{"compound": "Zr3GeN", "space_group": "Cmcm", "method": "linear response in r2SCAN", "electron-phonon coupling constant": 0.367}
{"compound": "NaY2RuO6", "space_group": "P21/c", "method": "r2SCAN meta-GGA", "mean Bader atomic volume of sodium [Å³]": 7.0, "mean Bader atomic volume of yttrium [Å³]": 12.5, "mean Bader atomic volume of ruthenium [Å³]": 9.6, "mean Bader atomic volume of oxygen [Å³]": 13.3}
{"compound": "O8 Sn1 Sr6", "space_group": "Fm3̄m", "system": "missing strontium atom", "method": "HSE06 hybrid DFT", "double acceptor level (2-/-) above Ev [eV]": 1.15, "double acceptor level (2-/-) below Ec [eV]": 2.82}
{"compound": "K2WO4", "space_group": "C2/m", "method": "r2SCAN0", "E_form [eV/atom]": -2.31, "experiment": "formation enthalpy -1510.3 kJ/mol"}
{"compound": "Hg1 O3 Te1", "space_group": "P1̄", "system": "holes in the valence band", "method": "HSE06 + spin-orbit coupling", "maximum power factor divided by relaxation time at 300 K [×10¹⁰ W/(m K² s)]": 8.4, "maximum power factor divided by relaxation time at 600 K [×10¹⁰ W/(m K² s)]": 17, "maximum power factor divided by relaxation time at 900 K [×10¹⁰ W/(m K² s)]": 22}
{"compound": "monolayer HfSe2 on Ti(10-11)", "method": "r2SCAN+rVV10", "remark": "the sheet didn't stay whole", "unrelaxed W_sep [J m⁻²]": 2.88, "interfacial spacing [angstrom]": 1.88, "WF of the contact [eV]": 4.24, "change in E_vac after adding the 2D layer [eV]": 0.574}
{"compound": "Co2 Fe1 Ga2 Ir2 Mn1", "space_group": "P4̄m2", "method": "r2SCAN meta-GGA", "net magnetic moment μ [μB per atom]": 1.18}
{"compound": "Ga4 Pd1 Rh3 Y2", "space_group": "P4̄m2", "method": "r2SCAN meta-GGA", "Y 4d electron count per atom (filled states)": 1.8, "DOS-weighted average of E − EF over occupied Y 4d states [eV]": -2.70, "Rh 4d electron count per atom (filled states)": 8.4, "DOS-weighted average of E − EF over occupied Rh 4d states [eV]": -2.63, "Pd 4d electron count per atom (filled states)": 9.2, "DOS-weighted average of E − EF over occupied Pd 4d states [eV]": -3.73}